Simulation summary

Formula, Space group, Theory, Result
Al3PSb2, "I4/mmm, #139", PET-OMAD-S (machine-learned potential), cell volume V (Z = 2) 249.0 Å³
ZrOsAs, "P-62m, #189", r2SCAN, cell volume V (9 atoms) 148.8 Å³
CaHfIr2Al, "I-4m2, #119", SOGGA11, cell volume V 206.2 Å³; number of atoms in the cell 10
In2Al3As5, "I-4m2, #119", r²SCANh, cell volume V 496.6 Å³; number of atoms in the cell 20